## RbZn2F6 (No. 162)
r²SCAN results
spectral width of the hyperbolic regime: 0.34 eV
mean ε2 over 800–2500 nm (interband only, no Drude term): 1.6

## La2Zn6In (No. 164)
r²SCAN results
spectral width of the hyperbolic regime: 0.00 eV
mean ε2 over 800–2500 nm (interband only, no Drude term): 48

## Sc3Cu2Ga2 (No. 71)
r²SCAN results
spectral width of the hyperbolic regime: 0.00 eV
mean ε2 over 800–2500 nm (interband only, no Drude term): 34

## Sc2RuSn (P4/mmm)
r²SCAN results
spectral width of the hyperbolic regime: 0.00 eV
mean ε2 over 800–2500 nm (interband only, no Drude term): 31

## Pd2As (Cmc21)
r²SCAN results
spectral width of the hyperbolic regime: 0.00 eV
mean ε2 over 800–2500 nm (interband only, no Drude term): 49

## Sc5Ir4Pt (No. 123)
r²SCAN results
spectral width of the hyperbolic regime: 0.00 eV
mean ε2 over 800–2500 nm (interband only, no Drude term): 47

## CeNi (No. 63)
r²SCAN results
spectral width of the hyperbolic regime: 0.00 eV
mean ε2 over 800–2500 nm (interband only, no Drude term): 35

## Y2NiGa2 (C2/m)
r²SCAN results
spectral width of the hyperbolic regime: 0.00 eV
mean ε2 over 800–2500 nm (interband only, no Drude term): 34

## Ni9Zn2Ge (No. 123)
r²SCAN results
spectral width of the hyperbolic regime: 0.00 eV
mean ε2 over 800–2500 nm (interband only, no Drude term): 60

## TlCu2Te2 (No. 139)
r²SCAN results
spectral width of the hyperbolic regime: 0.19 eV
mean ε2 over 800–2500 nm (interband only, no Drude term): 11

## ScTa5C6 (C2/m)
r²SCAN results
spectral width of the hyperbolic regime: 0.00 eV
mean ε2 over 800–2500 nm (interband only, no Drude term): 28

## HoPtAl (No. 62)
r²SCAN results
spectral width of the hyperbolic regime: 0.00 eV
mean ε2 over 800–2500 nm (interband only, no Drude term): 38